Calculated properties

We ran PBEsol+D3(BJ) on SrAl2S2Se2 (space group Cccm, No. 66) (remark: doubtful: it includes the strain energy of another functional's geometry) and found that its formation energy from the elements is -1.4 eV atom⁻¹.

We ran vdW-DF-C09 on SiBi4Se7 (space group P-3m1, No. 164) (remark: doubtful: it includes the strain energy of another functional's geometry) and found that its formation energy from the elements is -0.3 eV atom⁻¹.

When Sc2NiGa5 (space group I4/mmm, No. 139) is calculated with DFT (r2SCAN), the formation energy from the elements is -0.5 eV atom⁻¹.

When C8H22I4N2Pb (space group P2_1/c, No. 14) is calculated with r2SCAN+rVV10, the formation energy from the elements is -0.3 eV atom⁻¹.

We ran hybrid DFT (HSE06) on CaCu (space group R-3m) (remark: doubtful: it includes the strain energy of another functional's geometry) and found that its formation energy from the elements is -0.1 eV atom⁻¹.

We ran DFT (r2SCAN) on TbAl2Ge2 (space group P-3m1, No. 164) and found that its formation energy from the elements is -0.5 eV atom⁻¹.

When Au2CaSnSe2Te2 (space group C2) is calculated with SCAN (remark: doubtful: it includes the strain energy of another functional's geometry), the formation energy from the elements is -0.6 eV atom⁻¹.

When TlCdBr2Cl (space group P4/mmm, No. 123) is calculated with r2SCAN+rVV10, the formation energy from the elements is -1.1 eV atom⁻¹.

When SrAg2Al3 (space group P6/mmm, No. 191) is calculated with DFT (r2SCAN), the formation energy from the elements is -0.3 eV atom⁻¹.

When LaAu (space group Pnma, No. 62) is calculated with SCAN, the formation energy from the elements is -1.1 eV atom⁻¹.

When Li4Ho3TmS8 (space group R-3m, No. 166) is calculated with DFT (r2SCAN), the formation energy from the elements is -2.1 eV atom⁻¹.

We ran DFT (r2SCAN) on CaAuSb (space group P6_3/mmc, No. 194) and found that its formation energy from the elements is -0.9 eV atom⁻¹.

When Gd4BiSbO4 (space group P4/mmm) is calculated with DFT (r2SCAN), the formation energy from the elements is -2.9 eV atom⁻¹.

We ran MACE-MPA-0 (machine-learned potential) on CaMgTl2Cl6 (space group R-3, No. 148) and found that its formation energy from the elements is -1.8 eV atom⁻¹.

When PdPtNi8 (space group P4/m, No. 83) is calculated with r2SCAN+rVV10 (remark: doubtful: it includes the strain energy of another functional's geometry), the formation energy from the elements is 0.0 eV atom⁻¹.

When AgCuFeO4 (space group C2/m, No. 12) is calculated with r2SCAN+U, the formation energy from the elements is -0.8 eV atom⁻¹.

In the lab, Ni3Se2 (R32) shows a formation enthalpy of -179.5 kJ/mol (298.15 K, direct reaction calorimetry). When rhombohedral Ni3Se2 (space group R32, No. 155) is calculated with DFT (LDA) (remark: doubtful: it includes the strain energy of another functional's geometry), the formation energy from the elements is -0.3 eV atom⁻¹.

When C22H26O6S (space group Amm2) is calculated with r2SCAN+rVV10, the formation energy from the elements is -0.2 eV atom⁻¹.

When La3Ag2In7 (space group R-3m) is calculated with DFT (r2SCAN), the formation energy from the elements is -0.5 eV atom⁻¹.

We ran DFT (PBEsol) on Mg3AsCl3 (space group Pm, No. 6) and found that its formation energy from the elements is -1.3 eV atom⁻¹.

When CdNi2Al (space group P4/mmm) is calculated with DFT (PBEsol), the formation energy from the elements is -0.4 eV atom⁻¹.

In the lab, Na2TiO3 (phase not stated) shows a formation enthalpy of -1591.2 kJ/mol (298 K). When Na2TiO3 (space group C2/c, No. 15) is calculated with DFT (PBEsol), the formation energy from the elements is -2.5 eV atom⁻¹.

We ran r2SCAN+rVV10 on NiSb2Te5 (space group C2/m, No. 12) and found that its formation energy from the elements is -0.1 eV atom⁻¹.

When Ac2MgRhO6 (space group P21/c) is calculated with DFT (r2SCAN), the formation energy from the elements is -2.8 eV atom⁻¹.